Calculated properties

Crystal, Symmetry, Functional, Result
BiAlO3, R3m, MACE-MPA-0 (machine-learned potential), "volume of the conventional unit cell (hexagonal axes, 15 atoms) 176.1 Å³"
SnTe₃, P4/nmm, DFT (r2SCAN), volume of the unit cell 257.8 Å³; number of atoms in the cell 8
Cu₃Pt, Pm3̄m, EAM (force field), volume of the unit cell 47.20 Å³; number of formula units Z 1
Ta₄GaTe₄S₄, F4̄3m, MS1, unit-cell volume (Z = 4) 1282 Å³; volume per atom 24.66 Å³